Calculations on Mg-site Pt (Pt_Mg) in ordered Mg0.75Cd0.25S in P-43m with the study of a defect in HSE06 (with r²SCAN's lattice and size correction) yield a donor ionisation energy EC − ED calculated with HSE06 of 2.51 eV, an acceptor transition level of the defect above the valence band maximum (HSE06) of 2.40 eV and a deepest defect level from the nearest band edge (HSE06) of 1.38 eV.
With r2SCAN, we obtain for ordered Mg2RhGa0.5Al0.5 in P-6m2 a L* of 79, a colour parameter a* of -4, a CIE 1976 b* coordinate of -2 and a chroma (C*ab) of 4.
Calculations on Nb4B2SnAs in P-6m2 with HSE06 yield a mean density of states in a window of roughly ±0.2 eV centred on EF of 0.302 states/eV per atom.
Calculations on Ga4Al2O9 in P-3c1 with r2SCAN yield a F_vib(50 K) of 79 meV atom⁻¹, a F_vib(100 K) of 78 meV atom⁻¹, a F_vib(200 K) of 73 meV atom⁻¹, a F_vib(298 K) of 61 meV atom⁻¹, a F_vib(600 K) of -7 meV atom⁻¹ and a F_vib(1000 K) of -153 meV atom⁻¹.
Calculations on LaIrGe in Pnma with r2SCAN yield a N(EF) with SOC of 0.53 per eV per atom.
With DD-RSH-CAM, we obtain for antisite Li on the Al sublattice (Li_Al) in Li5AlO4 in Pbca a charge-state transition level (1-/2-) referenced to the VBM of 4.30 eV and a charge-state transition level (1-/2-) under the CBM of 4.82 eV.
With r²SCAN+rVV10, we obtain for a cubic BaMoO3 (100)/rhombohedral TlSbTe2 (10-14) stack a closest atomic contact across the interface of 2.75 Å and a dipole potential step across the interface of -1.00 eV.
With PBEsol, we obtain for Al5P2As2Sb in Imm2 a Voigt–Reuss–Hill shear modulus of 38.59 GPa, a Young's modulus (Voigt–Reuss–Hill average) of 98.43 GPa, a Poisson's ratio from the Hill-averaged bulk and shear moduli of 0.275, a hardness (Vickers, empirical estimate) of 5.827 GPa and a polycrystalline longitudinal sound velocity of 6.073 km s⁻¹.
Calculations on Rh3InPbS2 in R-3m with r2SCAN yield a volume of 18.4 Å³ per atom.
Calculations on C3N in Cmmm with r²SCAN+rVV10 yield an ε″ (interband, 0.5 eV) of 9.8, an ε″ (interband, 0.75 eV) of 6.6, an ε″ (interband, 1 eV) of 5.0, an ε″ (interband, 1.25 eV) of 4.1, an ε″ (interband, 1.5 eV) of 3.6 and an ε″ (interband, 2 eV) of 3.0.
With rev-vdW-DF2, we obtain for PtTe2 in Pnnm a mean density of states in a window of roughly ±0.2 eV centred on EF of 0.667 states/eV per atom.
Calculations on NaRhF6 in C2/m with r2SCAN yield an effective density of states in the valence band at 300 K of 4.3e+20 per cm³, a splitting between the top valence band and the next same-spin band of 1.81 eV and a depth of the opposite-spin valence-band top below the VBM of 0.55 eV.